Simulation summary

r2SCAN+rVV10 gives Mg₂GeSe₄ (space group No. 121) a total spin moment per formula unit of 0.00 μB.
r2SCAN gives CaC2 (space group C2/m) a total spin moment per formula unit of 0.00 μB.
r2SCAN+rVV10 predicts that Pb₃S₂I₂ (space group No. 166) has a total spin moment per formula unit of 0.00 μB.
HSE06 gives EuCo₄Sb₃ (space group No. 123) (remark: another spin order may be lower) a total spin moment per formula unit of 12.82 μB.